CsBiSe2 [R-3m]
functional: r²SCAN+rVV10
unit cell volume (hexagonal axes): 402.4 Å³
number of atoms in the cell: 12

Co2SbAsSe2 [P2_1, monoclinic]
functional: GGA-PBEsol
cell volume V (12 atoms): 196.1 Å³

CuNi2TbSi6 [Cmcm, orthorhombic]
functional: r2SCAN meta-GGA
unit cell volume: 579.2 Å³
number of formula units Z: 4
volume per atom: 14.48 Å³

Zr2SiGeO8 [I-4m2, tetragonal]
functional: HSE06 hybrid DFT
unit cell volume: 271.2 Å³
number of formula units Z: 2
volume per atom: 11.30 Å³

TiNbO4 [I-4m2]
functional: MACE-MPA-0 (machine-learned potential)
cell volume: 150.1 Å³
number of formula units Z: 2
volume per atom: 12.51 Å³

VZr5C6 [P-3m1, trigonal]
functional: PET-OMat-S (machine-learned potential)
cell volume: 148.1 Å³
number of atoms in the cell: 12

Pb2SeTe [Pmm2, orthorhombic]
functional: optPBE-vdW
unit cell volume (4 atoms): 134.8 Å³

Mg5Sr [F-43m, cubic]
functional: PET-OMAD-S (machine-learned potential)
cell volume (24 atoms): 639.1 Å³
volume per atom: 26.63 Å³

TiYLaO5 [Pnma, orthorhombic]
functional: HSE06 hybrid DFT
cell volume (Z = 4): 458.9 Å³

PtSi2As2 [Cc]
functional: r2SCAN meta-GGA
cell volume (Z = 4): 377.2 Å³
volume per atom: 18.86 Å³

YCrO4 [I41/amd]
functional: GGA-PBEsol
cell volume V: 311.3 Å³
number of atoms in the cell: 24

Cd2Zn3STe4 [R3m]
functional: Stillinger-Weber (force field)
unit-cell volume (hexagonal axes, 30 atoms): 852.8 Å³

NaCl2 [C2/m, monoclinic]
functional: HSE06 hybrid DFT
remark: doubtful: it relaxed to a cell whose proportions differ from the given one's by over 8%
unit cell volume (12 atoms): 327.9 Å³

InZnAuSc [F-43m, cubic]
functional: PET-OMAD-S (machine-learned potential)
cell volume: 290.3 Å³
number of formula units Z: 4
volume per atom: 18.14 Å³

SrBa7S8 [P-6m2, hexagonal]
functional: r2SCAN meta-GGA
unit cell volume (16 atoms): 511.8 Å³
volume per atom: 31.99 Å³

TlTi3 [I4/mmm, tetragonal]
functional: r2SCAN meta-GGA
unit cell volume: 147.1 Å³
number of atoms in the cell: 8

FeMn [Pmma, orthorhombic]
functional: MEAM (force field)
cell volume V: 48.20 Å³
number of atoms in the cell: 4
volume per atom: 12.05 Å³

Pd2RhNb [P4/mmm, tetragonal]
functional: r2SCAN meta-GGA
unit-cell volume (4 atoms): 60.00 Å³
volume per atom: 15.00 Å³

SiGe [P6_3mc, hexagonal]
functional: GGA-PBEsol
unit cell volume (8 atoms): 169.8 Å³

FeMn5Ge3 [P6_3/mcm, hexagonal]
functional: r2SCAN meta-GGA
conventional cell volume: 248.9 Å³
number of formula units Z: 2

Ti5Si [Cmmm, orthorhombic]
functional: GAM
unit cell volume: 189.7 Å³
number of formula units Z: 2
volume per atom: 15.81 Å³

LiPO2 [P2_1/m, monoclinic]
functional: r²SCAN+D3(BJ)
volume of the conventional unit cell (8 atoms): 90.09 Å³

VNbMoP3 [R3]
functional: r2SCAN meta-GGA
conventional cell volume (hexagonal axes, 18 atoms): 263.0 Å³

Y2AlSi3 [Imm2]
functional: r2SCAN meta-GGA
unit cell volume (Z = 2): 235.2 Å³
volume per atom: 19.60 Å³